First-principles data

[r2SCAN] Ru2TaSi (space group #139): Fermi-level density of states = 0.37 per eV per atom
[r2SCAN] Mg2Pd4InSb (space group R-3m): Fermi-level density of states = 0.33 per eV per atom
[r2SCAN] CaPdSi3 (space group I4mm): Fermi-level density of states = 0.29 per eV per atom
[r2SCAN] Pt2AgSn (space group #123): Fermi-level density of states = 0.31 per eV per atom